DFT results

ZrCrAu8 (P4/m, #83) | PET-OMat-S (machine-learned potential) | cell volume V (Z = 1) 178.0 Å³ | volume per atom 17.80 Å³
beta-FeMoO4 (C2/m, #12) | r2SCAN+U | cell volume 661.9 Å³ | number of formula units Z 8 | volume per atom 13.79 Å³
CdSnO2 (P4mm, #99) | DFT (LDA) | unit-cell volume (4 atoms) 64.84 Å³
RbNCO (R3m, #160) | vdW-DF2 | unit cell volume (hexagonal axes, Z = 3) 278.5 Å³
K2W7S16 (Pc, #7) | r2SCAN+rVV10 | unit-cell volume (50 atoms) 1255 Å³
MgVAsO2F8 (Cm, #8) | BEEF-vdW | cell volume V 394.4 Å³ | number of formula units Z 2
ZrIr2Co (C2/m, #12) | PET-OMat-S (machine-learned potential) | cell volume (8 atoms) 118.8 Å³ | volume per atom 14.86 Å³
Rb2PdH4 (P42/mnm, #136) | DFT-PBEsol | unit cell volume (14 atoms) 285.9 Å³
NaLiSb2F12 (R-3m) | DFT-PBE | unit cell volume (hexagonal axes) 830.0 Å³ | number of formula units Z 3 | volume per atom 17.29 Å³
ScGaAlN3 (I4mm, #107) | DFT-PBE | unit cell volume (Z = 2) 120.7 Å³ | volume per atom 10.06 Å³
MnFe5 (P2/m, #10) | PET-OMat-S (machine-learned potential) | conventional cell volume (Z = 1) 67.45 Å³ | volume per atom 11.24 Å³
RbBiS2 (R-3m) | DFT-PBE | unit-cell volume (hexagonal axes) 353.9 Å³ | number of atoms in the cell 12
BaRu2Sn2 (I4/mmm) | r2SCAN+rVV10 | volume of the conventional unit cell (10 atoms) 238.4 Å³
Mg2IrCuO6 (R3, #146) | PET-OMat-S (machine-learned potential) | unit cell volume (hexagonal axes) 317.0 Å³ | number of atoms in the cell 30
CaRh2 (Fd-3m, #227) | DFT-PBEsol | unit cell volume (24 atoms) 413.5 Å³ | volume per atom 17.23 Å³
WS2 (P63/mmc) | GFN1-xTB (tight binding) | unit cell volume 102.5 Å³ | number of formula units Z 2
Zn3In2S6 (P3m1) | AM05 | cell volume V 234.4 Å³ | number of formula units Z 1 | volume per atom 21.31 Å³
Mo2NiAl3 (R-3m, #166) | DFT (LDA) | unit cell volume (hexagonal axes) 240.2 Å³ | number of formula units Z 3
LaPdSn5 (P4/mmm, #123) | DFT-r2SCAN | unit cell volume 180.0 Å³ | number of formula units Z 1
Pb2MgMoO6 (I4/m) | DFT (LDA) | volume of the unit cell (Z = 2) 243.9 Å³ | volume per atom 12.20 Å³
MgIrZn2O6 (R3, #146) | DFT-PBEsol | unit cell volume (hexagonal axes, 30 atoms) 313.7 Å³
FeCoNi2 (I4/mmm) | DFT-r2SCAN | conventional cell volume (8 atoms) 86.72 Å³
NbNi3Si2 (C2/m, #12) | DFT-HSE06 | unit cell volume 442.2 Å³ | number of formula units Z 6
Rb2CdSiO4 (P21, #4) | DFT-r2SCAN | cell volume V (Z = 2) 270.4 Å³
ZrS2 (Fm-3m, #225) | DFT (LDA) | volume of the conventional unit cell 232.6 Å³ | number of formula units Z 4
Tl2MnVI6 (R-3, #148) | r2SCAN+U | cell volume V (hexagonal axes) 1111 Å³ | number of atoms in the cell 30
SmCoGe (P4/nmm, #129) | DFT-PBEsol | cell volume V (6 atoms) 110.6 Å³
KNa2BN2 (I4/mmm, #139) | DFT-HSE06 | unit cell volume (Z = 2) 183.5 Å³
NiAs-type VS (P63/mmc, #194) | DFT-r2SCAN | unit-cell volume (4 atoms) 53.12 Å³
Cu2CdTiS4 (I-42m, #121) | DFT-PBEsol | conventional cell volume 312.0 Å³ | number of atoms in the cell 16
V12FeCoNi2 (Fm-3, #202) | PET-OMat-S (machine-learned potential) | unit cell volume 807.6 Å³ | number of formula units Z 4
MgZn5Ge3O12 (P1) | rigid-ion Morse (force field) | cell volume 557.5 Å³ | number of formula units Z 2